BeTe in P-3m1 by rVV10 → calculated lowest direct band-gap energy E_dir 2.446 eV [experiment: BeTe (zinc blende, F-43m): smallest direct gap = 4.1 eV (300 K, optical reflection)]
Br2 H2 Hf2 Se1 Te1 in Pm, no. 6 by HSE06+D3 → calculated lowest direct band-gap energy E_dir 2.489 eV, 50th-percentile optical transition energy 6.078 eV